CuAu6Al3 [P21/m] was studied in DFT-r2SCAN, where its theoretical band gap including spin-orbit coupling equals 0.00 eV. Within DFT-HSE06, PaRuP [P-6m2] is found to have a theoretical band gap including spin-orbit coupling of 0.00 eV. Ag16Cd8RuSi7Se24S8 [Cm] was studied in HSEsol, where its theoretical band gap including spin-orbit coupling equals 1.16 eV, its density equals 5.47 g/cc and its E_hull (compound itself excluded from the hull) equals 69 meV/atom. Within DFT-r2SCAN, Nb3V3Sb2 [R32] is found to have a theoretical band gap including spin-orbit coupling of 0.00 eV.